First-principles data

H5K3Zn (I4/mcm)
functional: r²SCAN+rVV10
unit cell volume: 603.7 Å³
number of atoms in the cell: 36